DFT results

Compound, Space group, Theory, E above hull [meV atom⁻¹], Energy of cohesion [eV per atom], N(EF) [per eV per atom], Band value of the electronic specific heat coefficient [mJ/(mol K²)], Density [g cm⁻³], E_form (SOC) [eV per atom]
AgAuSn4, No. 10, DFT (r2SCAN), 96, 3.17, 0.43, 6.00, 8.50, 0.047